DFT results

When Ag7ZnCr8Zr8S32 (Fmm2, orthorhombic) is calculated with r²SCAN (remark: the magnetic order is undecided), the magnetic moment is 0.00 μB per atom.
When Li2Mn5Al3 (R-3m, rhombohedral) is calculated with r²SCAN (remark: the magnetic order is undecided), the magnetic moment is 0.25 μB per atom.
When Tm6MnSn2S14 (P3, trigonal) is calculated with r²SCAN (remark: 4f moments left out; the magnetic order is undecided), the magnetic moment is 0.22 μB per atom.
When PbHg2O2 (R-3m, rhombohedral) is calculated with r2SCANh, the magnetic moment is 0.00 μB per atom.
When (AsF3)(BF3) (P-1) is calculated with r2SCAN+rVV10, the magnetic moment is 0.00 μB per atom.
We ran r2SCAN+rVV10 on C6H4FeN3O4S (P-1, triclinic) and found that its magnetic moment is 0.00 μB per atom.
When Cs2AgVS4 (Fddd, orthorhombic) is calculated with r2SCAN+rVV10, the magnetic moment is 0.00 μB per atom.
When TiNi5Al4 (P4/mmm, tetragonal) is calculated with r²SCAN, the magnetic moment is 0.00 μB per atom.
We ran r2SCANh on La2MgSiO6 (R-3, rhombohedral) and found that its magnetic moment is 0.00 μB per atom.
When TlCuPdF5 (Imma, orthorhombic) is calculated with r2SCAN+U, the magnetic moment is 0.00 μB per atom.
When Y3VO6 (R-3, rhombohedral) is calculated with HSE (remark: the magnetic order is undecided), the magnetic moment is 0.20 μB per atom.
We ran HSE on GdTeSe2O (P4/nmm, tetragonal) (+2.4% shear, axes [100] and [001]) and found that its magnetic moment is 1.40 μB per atom.
When Pt6Co5Si (Cmmm, orthorhombic) is calculated with HSE, the magnetic moment is 1.03 μB per atom.
We ran r²SCAN on LiLuNiSi (F-43m, cubic) (lattice parameters set to LiScNiSi values) and found that its magnetic moment is 0.00 μB per atom.
We ran r2SCAN+U+rVV10 on CsCu4Cl7 (Pmn2_1, orthorhombic) and found that its magnetic moment is 0.17 μB per atom.
When CrNi6Sn (P4/mmm, tetragonal) (ε_[001] = +2%, uniaxial) is calculated with mBEEF, the magnetic moment is 0.47 μB per atom.
We ran optB88-vdW on Ni3Co3Ga2 (Pmmm, orthorhombic) and found that its magnetic moment is 0.57 μB per atom.
We ran r2SCAN+rVV10 on EuSn2O2(OH)2 (P21) and found that its magnetic moment is 0.00 μB per atom.
When LaFe2Si (R-3m) is calculated with GGA-PBEsol, the magnetic moment is 0.62 μB per atom.
We ran r2SCAN+U+rVV10 on TlCdVBr6 (C2, monoclinic) and found that its magnetic moment is 0.00 μB per atom.
We ran r2SCAN+rVV10 on Ca2TeSe (R3m) and found that its magnetic moment is 0.00 μB per atom.
When MgMn3Ni4Sb4 (P-43m, cubic) is calculated with r²SCAN, the magnetic moment is 0.99 μB per atom.
When AuI (gold(I) iodide) (P4_2/ncm, tetragonal) is calculated with r²SCAN, the magnetic moment is 0.00 μB per atom.
When Na3Nb2VTe6 (P63/mcm) is calculated with r2SCAN+rVV10, the magnetic moment is 0.00 μB per atom.